Calculated properties

double perovskite Sr2CrMoO6 (Fm-3m, #225) by DFT (PBEsol) → net moment per formula unit 2.0 μB
orthorhombic SrCe2Au6Ge6 (Fmmm, #69) by DFT (PBEsol) (remark: another spin order may be lower) → net moment per formula unit 1.38 μB
Th6FeGe3 (Immm) by DFT (r2SCAN) → net moment per formula unit 0.00 μB
Mn2P2As3Cl3 (P31m) by DFT (PBEsol) (remark: another spin order may be lower) → net moment per formula unit 8.58 μB
NaCdSbS3 (C2/c) by r2SCAN+rVV10 → net moment per formula unit 0.00 μB
rhombohedral Pd8BrF15 (R3, #146) by r2SCAN0 → net moment per formula unit 0.00 μB
monoclinic FeNiO2F2 (Pc, #7) by DFT (r2SCAN) → net moment per formula unit 0.00 μB
trigonal MgRhPuO6 (P-31c, #163) by r2SCAN+U → net moment per formula unit 0.00 μB